| Crystal | Space group | System | Method | Remark | Result |
|---|---|---|---|---|---|
| Ba3V2S7 | P63, No. 173 | - | r2SCAN+rVV10 | - | VB effective density of states at room temperature 2.1e+20 cm⁻³; splitting between the top valence band and the next same-spin band 0.00 eV; energy offset to the valence-band maximum of the other spin channel 0.76 eV |
| MgHg4S5 | I-4m2 | neutral S vacancy, site 2c at 0 0.5 0.25, S-rich | r2SCAN+rVV10 | - | defect formation energy without geometry optimisation 2.08 eV; variation of the total magnetic moment 0.0 μB |
| Y2S2Te | Immm, No. 71 | - | HSE06 hybrid DFT | - | calculated smallest direct gap 2.930 eV |
| BiGaO2S | P4mm, No. 99 | - | DFT (PBEsol) | - | formation energy from the elements -1.3 eV per atom |
| Mg2FeH6 | Fm-3m | - | r2SCAN meta-GGA | - | net spin moment 0.0 Bohr magnetons per atom |
| Y3Ga2Ge3 | I4cm, No. 108 | - | r2SCAN meta-GGA | - | avg. Bader charge (Y) 1.61 e; avg. Bader charge (Ga) -0.48 e; avg. Bader charge (Ge) -1.29 e |
| amorphous Si56Ta44 oxide | - | - | r2SCAN meta-GGA | a learned potential made the glass | calculated bandgap with tail states 4.185 eV |
| Ti5Te6Se2 | C2/m, No. 12 | - | r2SCAN+rVV10 | - | density of states at the Fermi level 0.37 per eV per atom |